Within r2SCAN + spin-orbit coupling, CdTl3Rb3F8 (space group No. 166) is found to have a valence spin splitting of 0.00 meV, a valence spin splitting coefficient α of 0.00 eV Å, a conduction spin splitting of 0.00 meV and a conduction spin splitting coefficient α of 0.00 eV Å.

Within r2SCAN+rVV10, Mg2Sr5Sb5F (space group No. 63) is found to have a shear modulus of 26.9 GPa, a Young's modulus of 66.2 GPa, a Poisson ratio of 0.23, a density of 4.73 g/cm³, a hydrostatic bulk modulus of 40.5 GPa and a universal anisotropy index of 0.21.

Sm2As4O9 (space group No. 2) was studied in hybrid DFT (HSE06) (remark: 4f levels left out), where its calculated band gap equals 4.47 eV.

ZnK2GeBr6 (space group No. 146) was studied in r2SCAN+rVV10, where its energy above hull equals 60 meV/atom, its cohesive energy equals 2.88 eV/atom and its density equals 3.43 g/cm³.

Within hybrid DFT (HSE06), ZrTi2O6 (space group Pbcn) is found to have a calculated least direct gap of 4.89 eV and a calculated band gap with spin-orbit coupling of 4.86 eV.

V2FeSe4 (space group No. 12) was studied in DFT (r2SCAN), where its states at the Fermi level equals 0.19 per eV per atom.

Within MACE-MPA-0 (machine-learned potential), Mg2Ca2EuSrP2As2 (space group No. 8) (1/1 superlattice) is found to have a bulk modulus of 47 GPa.

thortveitite-type Sc2Ge2O7 (space group C2/m) was studied in hybrid DFT (HSE06), where its volume equals 12.5 Å³ per atom.

CaN2H6Br2 (space group No. 12) was studied in hybrid DFT (HSE06), where its calculated least direct gap equals 5.73 eV and its calculated band gap with spin-orbit coupling equals 5.67 eV.

Within r2SCAN + spin-orbit coupling, holes in BaBi2O6 (space group P-31m) is found to have a highest power factor over relaxation time (300 K) of 28 ×10¹⁰ W/(m K² s), a highest power factor over relaxation time (600 K) of 31 ×10¹⁰ W/(m K² s) and a highest power factor over relaxation time (900 K) of 30 ×10¹⁰ W/(m K² s).

In3AlRh2Au2Fe4Hf4 (space group No. 42) was studied in PBEsol+DMFT, where its largest lasting moment of a d shell in the paramagnet equals 1.563 μB, its largest instantaneous moment of a d shell equals 2.145 μB and its mass enhancement of the quasiparticles equals 3.720.

Within r2SCAN with HSE06 band edges, a Ta substitutional in Ge (germanium) (remark: further charges may be stable) is found to have a unpaired electrons (charge +1) of 0.00, a unpaired electrons (charge 0) of 1 and a unpaired electrons (charge -1) of 2.

ZnNiZrMg (space group No. 216) was studied in DFT (r2SCAN), where its absorption of a small sphere in water (400 to 700 nm) equals 14 μm²/μm³ and its absorption of a small sphere in water (700 to 1350 nm) equals 6.2 μm²/μm³.

Nb5VIr2 (space group P-4m2) was studied in DFT (r2SCAN), where its reflectance (450 nm) equals 62 %, its reflectance (550 nm) equals 66 %, its reflectance (633 nm) equals 65 % and its reflectance (650 nm) equals 65 %.

Within DFT (r2SCAN), Al2Ca5P6 (space group No. 55) (evaluated at temperature T = 300 K) is found to have a cubic forces at classical thermal displacements percent of harmonic of 18, a four phonon percent of heat carrying phonons scattering of 5 and a tunnelling percent of conductivity of 8.

In2Pd (space group No. 70) was studied in DFT (r2SCAN), where its absorption of a small sphere in water (400 to 700 nm) equals 16 μm²/μm³ and its absorption of a small sphere in water (700 to 1350 nm) equals 3.6 μm²/μm³.

Sm2SCl4 (space group No. 15) (evaluated at temperature T = 300 K) was studied in DFT (r2SCAN), where its lattice thermal conductivity within one 100 nm grain (a) equals 0.80 W/(m K), its lattice thermal conductivity within one 100 nm grain (b) equals 0.81 W/(m K) and its lattice thermal conductivity within one 100 nm grain (c) equals 1.2 W/(m K).

Within DFT (r2SCAN), FeGdC2 (space group No. 38) is found to have an elastic constant (C44) of 117 GPa, an elastic constant (C55) of 72.4 GPa and an elastic constant (C66) of 76.6 GPa.

P-3m1 Ge2As2Te5(0001) on P63mc CdS(0001)A was studied in r2SCAN+rVV10 with HSE06 band edges, where its valence offset (film less substrate) equals 0.76 eV and its conduction offset (film less substrate) equals -0.98 eV.

The (1 0 1) facet of Bi4Ca10O3 (space group No. 139) (terminated by a half layer of CaO over Ca, CaO and Ca) was studied in r2SCAN+rVV10, where its work function equals 3.10 eV.

Electrons in CsHS2O7 (space group P-1) was studied in HSE06 + spin-orbit coupling, where its Seebeck coefficient at 900 K (doping 1e+18 per cm³) equals -561 μV/K, its Seebeck coefficient at 900 K (doping 1e+19 per cm³) equals -364 μV/K and its Seebeck coefficient at 900 K (doping 1e+20 per cm³) equals -178 μV/K.

Within r2SCAN+rVV10, a neutral Cr monovacancy in TiCr2LiSe6 (space group No. 164) (in the chromium-rich limit) (remark: ends as Li on Cr's site, 4.8 Å from a vacancy of Li) is found to have a change of net moment of 5.7 μB.

Within WC, the (1 1 0) facet of Sc8Y (space group No. 139) (slab thickness = 6.9 Å) is found to have a density of states within about 0.2 eV of the Fermi level of 2.600 states/eV per atom.

Within r2SCAN with HSE06 band edges, interstitial F in LaSeF (lanthanum fluoride selenide) (space group No. 194) is found to have a zero phonon line (electron capture at charge 0) of 1.71 eV, a relaxation energy (electron capture at charge 0) of 0.72 eV, a mean phonon energy (electron capture at charge 0) of 37 meV, a lower bound on the Huang Rhys factor (electron capture at charge 0) of 19.4, a classical barrier to nonradiative capture (electron capture at charge 0) of 0.34 eV and an emission peak if radiative (electron capture at charge 0) of 0.99 eV.